With r2SCAN+rVV10, we obtain for cubic Zn(NO₃)₂ (zinc nitrate) (space group Pa3̄, No. 205) a ΔHf of -0.63 eV per atom. Measurements on it find a formation enthalpy of -115.12 kcal/mol (298 K).
Calculations on tetragonal UCuAs₂ (space group P4/nmm, No. 129) with r2SCAN yield a ρ_calc of 9.87 g/cc and an E_coh of 4.45 eV per atom. Experiment gives it a density of 10.04 g/cm³ (tetragonal).
With r2SCAN+U, we obtain for trigonal MnF₂ (manganese(II) fluoride) (space group P3̄m1, No. 164) a calculated minimum direct band gap of 3.33 eV. In experiments on MnF2 (rutile, P42/mnm), the band gap is 9.0 eV.
Calculations on tetragonal ordered Ge₀.₅Si₀.₅C (space group P4̄m2, No. 115) with PBE yield a minimum optical phonon frequency ω_min at the Γ point (imaginary modes negative) of 285.4 1/cm.
With PBEsol, we obtain for Sc2InN3 (space group I4/mmm) (+0.75% biaxial strain in the (001) plane) a minimum optical phonon frequency ω_min at the Γ point (imaginary modes negative) of 131.0 1/cm, a directionally averaged lattice thermal conductivity κL at 300 K of 14.33 W/mK, a κL perpendicular to c at 300 K of 16.13 W/mK and an average κL at 300 K (isotopically pure) of 14.34 W/mK.
Calculations on monoclinic Rb₃BAs₂ (space group C2/c, No. 15) with GW (G₀W₀@r2SCAN) yield a calculated energy gap of 2.83 eV.
With r2SCAN+U, we obtain for rhombohedral BeCrF₆ (space group R3̄, No. 148) a ρ_calc of 3.66 g/cc and an energy above the convex hull of competing phases of 87 meV atom⁻¹.
With HSE06@PBE, we obtain for trigonal MgCd₂SeTe₂ (space group P3m1, No. 156) a calculated direct gap Eg,dir of 1.481 eV.
Calculations on monoclinic SrMg₂Sb₂ (space group C2/m, No. 12) with PBEsol yield a G_VRH of 26.97 GPa, a polycrystalline Young's modulus (Hill) of 66.29 GPa, an ω_max(Γ) of the simulation cell of 273.0 1/cm, a Poisson's ratio from the Hill-averaged bulk and shear moduli of 0.229, a longitudinal wave speed cL in a polycrystal of 4.252 km s⁻¹ and a polycrystalline shear wave velocity of 2.520 km s⁻¹.
Calculations on tetragonal TaAlRu₂ (space group P4/mmm, No. 123) with r2SCAN+rVV10 yield a density of states within about 0.2 eV of the Fermi energy of 0.202 states/eV per atom and a Fermi-surface average of vF of 5.011 10⁵ m/s.
With r2SCAN+rVV10, we obtain for Cd2GeS4 (space group Fd-3m) a ρ_calc of 4.75 g/cc, an energy above the convex hull of competing phases of 118 meV atom⁻¹ and an E_coh of 3.23 eV per atom.
Calculations on orthorhombic K₂O₃(ClO₄) (space group Pmn2₁, No. 31) with r2SCAN yield a ρ_calc of 2.14 g/cc, an energy above the convex hull of competing phases of 57 meV atom⁻¹ and an E_coh of 2.98 eV per atom.
With HSEsol, we obtain for Cs2PtAs2 (space group Cmcm) a calculated minimum direct band gap of 1.71 eV, a ρ_calc of 6.14 g/cc and an energy above the convex hull of competing phases of -50 meV atom⁻¹.
With PBE+D3(BJ), we obtain for a 2D slab of monoclinic NbSnS₄ (space group P2/m, No. 10) (3-layer slab) a cleaving energy of 0.43 J/m2.
With r2SCAN+rVV10, we obtain for trigonal Cr₃TeI₃Br₄ (space group P3m1, No. 156) a ΔHf of -0.81 eV per atom.
With r2SCAN+rVV10, we obtain for orthorhombic TlCaCl₃ (thallium calcium chloride) (space group Pnma, No. 62) a volume of 28.4 Å³ per atom.
With PBEsol, we obtain for a 2D slab of rhombohedral ScSbSTe₂ (space group R3m, No. 160) (1 ML) (remark: doubtful: it includes the strain energy of another functional's geometry) a cleaving energy of 0.33 J/m2.
With r2SCAN, we obtain for orthorhombic Y₄Ni₂C₅ (space group Pmm2, No. 25) a ρ_calc of 5.67 g/cc, an energy above the convex hull of competing phases of -2 meV atom⁻¹, an E_coh of 6.28 eV per atom and a N(EF) of 0.24 per eV per atom.
With r2SCAN, we obtain for monoclinic KCu₃S₂ (space group C2/m, No. 12) a ΔHf of -0.58 eV per atom.
Calculations on TiAgAl2 (space group P4/mmm) with EAM (force field) (remark: doubtful: it relaxed to a cell whose proportions differ from the given one's by over 8%; without LO-TO splitting) yield a top zone-centre optical mode of 273 1/cm.
Calculations on rhombohedral LiBiI (space group R3̄m, No. 166) with r2SCAN+rVV10 yield a ΔHf of -0.84 eV per atom.
With MEAM (force field), we obtain for alpha-titanium (P = 12 GPa) a minimum optical phonon frequency ω_min at the Γ point (imaginary modes negative) of 181.7 1/cm.
With HSE06, we obtain for InSnSe (space group R-3m) a calculated energy gap of 0.00 eV.
Calculations on a sheet of InGaSe2 (space group R3m) (2 layers) with PBE+D3(BJ) yield a cleaving energy of 0.31 J/m2.